Simulation summary

Within r2SCAN+rVV10, Hf3As4 in I-43d, cubic is found to have a B0 of 129 GPa.
Ti3ReCo2 in P4/mmm, tetragonal was studied in PET-OMat-S (machine-learned potential), where its B0 equals 173 GPa.
LaMnF5 in C2/c, monoclinic was studied in r2SCAN+U, where its B0 equals 78 GPa.
Within r2SCAN, TiSi2O6 in C2/c is found to have a B0 of 114 GPa.
Within PBEsol, Ga4As3Bi in P-43m, cubic is found to have a B0 of 60 GPa.
Within HISS, Fr3Y2LuS6 in C2/m, monoclinic is found to have a B0 of 47 GPa.
ErFe4Ge2 in Pnnm, orthorhombic was studied in r2SCAN, where its B0 equals 124 GPa.
Within rVV10, Zr2Sn2S7Se in Pm is found to have a B0 of 36 GPa.